Computed values

Crystal; Symmetry; Case; Method; Result
AgCu₂SbTe₄; I4̄2m; under 4 GPa; GGA-PBEsol; average volume per atom 26.9 Å³/atom
Rb₂CuAuBr₂Cl₄; I4/mmm; -; r2SCAN+rVV10; calculated E_gap 0.15 eV